Simulation summary

Calculations on Pd15ZnBi4 (P4/mmm) with r2SCAN yield an interband ε2 (0.5 eV) of 40, an interband ε2 (0.75 eV) of 43, an interband ε2 (1 eV) of 41, an interband ε2 (1.25 eV) of 36, an interband ε2 (1.5 eV) of 38 and an interband ε2 (2 eV) of 38.
With r2SCAN, we obtain for InZr4C2Sb (P-6m2) an interband ε2 (0.5 eV) of 62, an interband ε2 (0.75 eV) of 40, an interband ε2 (1 eV) of 33, an interband ε2 (1.25 eV) of 25, an interband ε2 (1.5 eV) of 21 and an interband ε2 (2 eV) of 15.
Calculations on Al4Zn2Zr3 (C2/m) with r2SCAN yield an interband ε2 (3 eV) of 15 and an interband ε2 (5 eV) of 12.
Calculations on Ca3Ag4Ge4 (Immm) with r2SCAN yield an interband ε2 (3 eV) of 15 and an interband ε2 (5 eV) of 5.8.
Calculations on IrGa2Al6 (P-62m) with r2SCAN yield an interband ε2 (3 eV) of 27 and an interband ε2 (5 eV) of 5.2.
Calculations on In2Ti6H (Fm-3m) with r2SCAN yield an interband ε2 (3 eV) of 12 and an interband ε2 (5 eV) of 7.7.
With r2SCAN, we obtain for In (P63/mmc) an interband ε2 (3 eV) of 3.5 and an interband ε2 (5 eV) of 0.84.
Calculations on SnAl2Zn2 (I4/mmm) with r2SCAN yield an interband ε2 (0.5 eV) of 110, an interband ε2 (0.75 eV) of 82, an interband ε2 (1 eV) of 55, an interband ε2 (1.25 eV) of 49, an interband ε2 (1.5 eV) of 44 and an interband ε2 (2 eV) of 36.